Simulation summary

r2SCAN predicts that tetragonal BaMgSi (P4/nmm, #129) has a cell volume of 170.2 Å³, a number of atoms in the cell of 6 and a volume per atom of 28.37 Å³.
PBE predicts that trigonal PdAuSn2 (P-3m1, #164) has a unit cell volume of 88.03 Å³ and a number of atoms in the cell of 4.